DFT results

| Crystal | Symmetry | Functional | net magnetisation (Pm-4f moments not included) [μB per formula unit] |
|---|---|---|---|
| Ce3Pm4YN8 | R-3m | r²SCAN | 0.00 |